First-principles data

NdVO3 (space group P-1, no. 2) by r2SCAN+U (remark: without LO-TO splitting) → highest-frequency Γ mode without LO–TO splitting 682 cm⁻¹
D023-ZrGa3 by r2SCAN → number of 4d electrons per zirconium atom in filled states 3.4, EF-referenced center of mass of the occupied Zr 4d partial DOS -2.64 eV, number of 4s electrons per gallium atom in filled states 1.0, EF-referenced center of mass of the occupied Ga 4s partial DOS -6.66 eV, number of 4p electrons per gallium atom in filled states 2.0, EF-referenced center of mass of the occupied Ga 4p partial DOS -3.96 eV
Ta2CSe2 (space group R-3m, no. 166) by rVV10 → lowest zone-centre optic mode frequency (negative when imaginary) 96.19 cm⁻¹
β-BaZrF6, Zr_i by r2SCAN with HSE06 band edges (remark: further charges may be stable) → (+3/+4) charge transition level above the VBM 5.00 eV, (+3/+4) charge transition level below the CBM 3.71 eV, (+2/+3) charge transition level above the VBM 6.59 eV, (+2/+3) charge transition level below the CBM 2.12 eV, (+1/+2) charge transition level above the VBM 6.69 eV, (+1/+2) charge transition level below the CBM 2.02 eV
Cs2NiPuO6 (space group C2/m, no. 12) by r2SCAN+U → hole effective mass along the b axis 4.9 m₀, hole effective mass mh* at 3° from the (001) normal 18 m₀
tetragonal CsAuCl3 perovskite by HSE06 → calculated energy gap 0.98 eV
V2Mo3Cr2 (space group C2/m, no. 12) by r2SCAN+SOC → m_orb(V) for M ∥ b -0.019 μ_B
NbNiIn (space group I4mm, no. 107) by r2SCAN → EFG Vzz (Nb) 6.51 ×10²¹ V/m², asymmetry parameter η of the Nb EFG tensor 0.00, absolute value of eQV_zz/h at the niobium nucleus 50.3 MHz, highest-frequency Nb NQR line 8.39 MHz, EFG Vzz (Ni) -1.97 ×10²¹ V/m², asymmetry parameter η of the Ni EFG tensor 0.00
La2Pd15Au2 (space group R-3m) by r2SCAN → Ep,mid/Ep,max of the three principal plasma energies 1, α_sol (flat surface) 38 %, light transmittance τv of a layer of thickness 10 nm under daylight illumination 24 %, negative of the ratio of the real to the imaginary part of the permittivity at 633 nm 0.14, reflectivity R(λ = 633 nm) 56 %, polarization contrast in reflectance at 633 nm 10 points
YPd5Al2 (space group I4/mmm, no. 139) by r2SCAN → (1/ρ)(dρ/dT) at 300 K 0.37 % per K, electrical resistivity at 77 K 1.5 uOhm cm, 300 K resistivity of a 8 nm line along the most conductive of the three axes 22 uOhm cm, 300 K current-weighted mean free path of conduction electrons 27 nm, Drude scattering time τ at 300 K 32 fs, Wiedemann–Franz electronic thermal conductivity at 300 K 79 W/(m·K)
CaSn5Se6 (space group C2/m, no. 12) by HSE06+SOC → relaxation-time-normalized conductivity at 300 K (undoped, third-highest principal value) 0.00063 ×10¹⁸ per Ω m s, relaxation-time-normalized conductivity at 600 K (undoped, third-highest principal value) 0.076 ×10¹⁸ per Ω m s, relaxation-time-normalized conductivity at 900 K (undoped, third-highest principal value) 0.57 ×10¹⁸ per Ω m s
ScInAl2 (space group P4/mmm, no. 123) by r2SCAN → average net Bader charge per Sc atom 1.31 e, average net Bader charge per In atom -0.92 e, average net Bader charge per Al atom -0.19 e
CuZr2Se4 (space group Fd-3m) by r2SCAN → N(EF) 0.46 per eV per atom
MgCuZnCdSe4 (space group I-4, no. 82), at 4 GPa by HSE06 → average volume per atom 23.1 Å3/atom
Na2Pd3O4 (space group Immm, no. 71), -1% uniaxial strain along [001] by DD-RSH-CAM → calculated energy gap 2.80 eV
Cs2KLaH6 (space group Fm-3m) by an estimate of Ce³⁺'s light (r2SCAN+U ΔSCF and a learned potential's force constants, scaled to measurement) → estimated Eem (Ce³⁺, 5d→4f) 1.96 eV
wurtzite-derived Mg2SbN3, V_Sb by HSE06 → (+2/+3) charge transition level above the VBM 0.48 eV, (+2/+3) charge transition level below the CBM 2.22 eV, (+1/+2) charge transition level above the VBM 0.79 eV, (+1/+2) charge transition level below the CBM 1.91 eV, (-1/+1) charge transition level above the VBM 2.28 eV, (-1/+1) charge transition level below the CBM 0.42 eV
Ti4O5 (space group I4/m), -2% biaxial strain in the (100) plane by PET-OMat-S (machine-learned potential) → average volume per atom 10.0 Å3/atom
RbInS2 (space group I4/mcm, no. 140) by PET-OMAD-S (machine-learned potential) → Hill-averaged shear modulus GH 14.21 GPa, Young's modulus (Voigt–Reuss–Hill average) 35.56 GPa, stiffness matrix element C11 44.01 GPa, stiffness matrix element C12 8.91 GPa, stiffness matrix element C13 7.05 GPa, stiffness matrix element C33 90.06 GPa
AuF5 (space group C2/c) by r2SCAN+rVV10 → volume magnetization μ0M 0.072 T, spin polarization at EF -78 %
Mg6AuSn (space group P4/mmm, no. 123) by r2SCAN → L* 89, a* value 0.00, CIELAB b* -1, chroma in the CIE L*a*b* colour space 1
A15 Nb3Rh, +1% uniaxial strain along [110] by HSE06 → lowest zone-centre optic mode frequency (negative when imaginary) 109.6 cm⁻¹
ZrSi2 (space group P6222) by r2SCAN → number of 4d electrons per zirconium atom in filled states 3.3, EF-referenced center of mass of the occupied Zr 4d partial DOS -2.08 eV, number of 3p electrons per silicon atom in filled states 2.7, EF-referenced center of mass of the occupied Si 3p partial DOS -3.01 eV
I8Br3Cl (space group P1, no. 1) by PET-OMat-S+D3(BJ) (machine-learned potential) → Hill-averaged shear modulus GH 3.94 GPa, Young's modulus (Voigt–Reuss–Hill average) 10.37 GPa, maximum zone-centre phonon frequency ω_max of the modelled cell 215.6 cm⁻¹, ΔE_mix vs. C2 I2Br and C2 I2Cl 0.558 meV per atom, polycrystalline Poisson's ratio ν (Hill average) 0.316
HfSn3S3Se5 (space group P3m1), +1.5% uniaxial strain along [11-20] by r2SCAN+D3(BJ) → strain energy per atom 1.913 meV per atom, σ (uniaxial, tension positive) 1.622 GPa
AgAuO2 (space group P21/c, no. 14), H_i by HSE06 → (0/+1) charge transition level above the VBM 1.73 eV, (0/+1) charge transition level below the CBM 0.08 eV
BaSe2O5 (space group P21/c) by r2SCAN → shortest Se–O bond length 1.67 angstrom, shortest Ba–O bond length 2.74 angstrom
SrPbCr2O8 (space group I-4m2, no. 119) by HSE06+BSE → lowest direct exciton binding energy 2.102 eV, optical gap (lowest bright exciton) 2.475 eV
Ir2B (space group P21/m, no. 11) by r2SCAN → D_calc 17.68 g/cm³, cohesive energy per atom 7.02 eV/atom, density of states at the Fermi level 0.443 per eV per atom
Sr2NpPuO6 (space group P21/c, no. 14) by r2SCAN+U → average volume per atom 15.8 Å3/atom
YFe2Al2C (space group P4/mmm, no. 123) by r2SCAN → shear modulus 89.9 GPa, elastic modulus (E) 218 GPa, Poisson ratio 0.21, D_calc 5.21 g/cm³, bulk modulus B 125 GPa, universal anisotropy 0.06
BaGa2Si2 (space group Pnma, no. 62) by r2SCAN → absorptive part of the interband relative permittivity at 3 eV 25, absorptive part of the interband relative permittivity at 5 eV 8.0